crystal & space group & method & ħω_p (r²SCAN) [eV] & electrical resistivity of a square nanowire 8 nm wide at 300 K (r2SCAN) [micro-ohm cm] & electrical resistivity due to phonon scattering at 77 K, calculated with Ziman's formula and the r2SCAN functional [micro-ohm cm] & phonon-limited temperature coefficient of resistivity α (r2SCAN, 300 K) [% per K] & r2SCAN Drude scattering time τ at 300 K [fs] & ρ$_{max}$/ρ$_{min}$ over crystal directions in r2SCAN \\
\hline
ZrTa2Tc2Os & Pmma & r²SCAN & 4.76 & 20.0 & 0.63 & 0.375 & 43.5 & 1.75 \\
ZrGa$_2$ & #65 & r²SCAN & 4.20 & 30.0 & 3.17 & 0.36 & 13.6 & 1.77 \\